First-principles data

| Formula | Symmetry | Method | Atomic volume [Å³ per atom] |
|---|---|---|---|
| Ru3V2Zn | P4/mmm, #123 | HSE12 | 13.2 |